{"formula": "Tl5YCl8", "sg": "C2, no. 5", "xc": "r2SCAN+rVV10", "mean net atomic charge of Tl from Bader analysis [e]": 0.74, "mean net atomic charge of Y from Bader analysis [e]": 2.18, "mean net atomic charge of Cl from Bader analysis [e]": -0.74}
{"formula": "Mg2ZrPd", "sg": "F-43m, no. 216", "xc": "r²SCAN", "mean net atomic charge of Mg from Bader analysis [e]": 1.37, "mean net atomic charge of Zr from Bader analysis [e]": 0.88, "mean net atomic charge of Pd from Bader analysis [e]": -3.63}
{"formula": "NiIr", "sg": "Pnma", "xc": "r²SCAN", "mean net atomic charge of Ni from Bader analysis [e]": 0.25, "mean net atomic charge of Ir from Bader analysis [e]": -0.25}
{"formula": "Sr6RhAg2", "sg": "P21/c, no. 14", "xc": "r²SCAN", "mean net atomic charge of Sr from Bader analysis [e]": 1.04, "mean net atomic charge of Rh from Bader analysis [e]": -2.38, "mean net atomic charge of Ag from Bader analysis [e]": -1.92}
{"formula": "Ag2Ga3Al3", "sg": "C2/m, no. 12", "xc": "r²SCAN", "mean net atomic charge of Ag from Bader analysis [e]": -0.62, "mean net atomic charge of Ga from Bader analysis [e]": -0.28, "mean net atomic charge of Al from Bader analysis [e]": 0.70}
{"formula": "Ag3AsS4", "sg": "Pmn21", "xc": "r²SCAN", "mean net atomic charge of Ag from Bader analysis [e]": 0.46, "mean net atomic charge of As from Bader analysis [e]": 1.16, "mean net atomic charge of S from Bader analysis [e]": -0.64}
{"formula": "ScHf3Mn8", "sg": "Cm, no. 8", "xc": "r²SCAN", "mean net atomic charge of Sc from Bader analysis [e]": 1.46, "mean net atomic charge of Hf from Bader analysis [e]": 1.12, "mean net atomic charge of Mn from Bader analysis [e]": -0.60}
{"formula": "Y3Zn3Ga2", "sg": "Cmcm, no. 63", "xc": "r²SCAN", "mean net atomic charge of Y from Bader analysis [e]": 1.58, "mean net atomic charge of Zn from Bader analysis [e]": -0.87, "mean net atomic charge of Ga from Bader analysis [e]": -1.06}
{"formula": "TbVB4", "sg": "Pbam", "xc": "r²SCAN", "mean net atomic charge of Tb from Bader analysis [e]": 1.62, "mean net atomic charge of V from Bader analysis [e]": 1.14, "mean net atomic charge of B from Bader analysis [e]": -0.69}
{"formula": "La2Rh4ZnSi3", "sg": "P-4m2, no. 115", "xc": "r²SCAN", "mean net atomic charge of La from Bader analysis [e]": 1.59, "mean net atomic charge of Rh from Bader analysis [e]": -1.06, "mean net atomic charge of Zn from Bader analysis [e]": 0.23, "mean net atomic charge of Si from Bader analysis [e]": 0.27}
{"formula": "Ba5SnTe6", "sg": "C2/m, no. 12", "xc": "r2SCAN+rVV10", "mean net atomic charge of Ba from Bader analysis [e]": 1.40, "mean net atomic charge of Sn from Bader analysis [e]": 0.79, "mean net atomic charge of Te from Bader analysis [e]": -1.30}
{"formula": "C10H8Br2CuN2", "sg": "C2/c", "xc": "r2SCAN+rVV10", "mean net atomic charge of N from Bader analysis [e]": -1.31, "mean net atomic charge of H from Bader analysis [e]": 0.10, "mean net atomic charge of Cu from Bader analysis [e]": 0.97, "mean net atomic charge of C from Bader analysis [e]": 0.20, "mean net atomic charge of Br from Bader analysis [e]": -0.58}